Within r2SCAN, Ir-193 Moessbauer spectrometry of cubic ZnIr$_{2}$Ti (#225) is found to have an isomeric shift of iridium referred to Ir metal of -0.02 mm/s and an Ir Mössbauer ΔE$_{Q}$ of 0.00 mm/s.
Ir-193 Moessbauer spectrometry of half-Heusler SnIrTi was studied in r2SCAN, where its isomeric shift of iridium referred to Ir metal equals 1.12 mm/s and its Ir Mössbauer ΔE$_{Q}$ equals 0.00 mm/s.
The 193Ir Mössbauer spectrum of KAg2IrBr8 (P-1) was studied in r²SCAN+rVV10, where its isomeric shift of iridium referred to Ir metal equals -1.59 mm/s.
Within r2SCAN, Ir-193 Moessbauer spectrometry of tetragonal In$_{6}$IrSr (#123) is found to have an isomeric shift of iridium referred to Ir metal of -0.39 mm/s.
Within r2SCAN, Ir-193 Moessbauer spectrometry of monoclinic IrNa$_{3}$F$_{6}$ (#14) is found to have an isomeric shift of iridium referred to Ir metal of -3.07 mm/s.
Ir-193 Moessbauer spectrometry of tetragonal CuIrHf$_{4}$ (#123) was studied in r2SCAN, where its isomeric shift of iridium referred to Ir metal equals 1.32 mm/s.
The 193Ir Mössbauer spectrum of ZrRuIrAl (F-43m) was studied in r2SCAN, where its isomeric shift of iridium referred to Ir metal equals 0.25 mm/s and its Ir Mössbauer ΔE$_{Q}$ equals 0.00 mm/s.
Within r2SCAN, the 193Ir Mössbauer spectrum of VCrIrAl (F-43m) is found to have an isomeric shift of iridium referred to Ir metal of 0.91 mm/s and an Ir Mössbauer ΔE$_{Q}$ of 0.00 mm/s.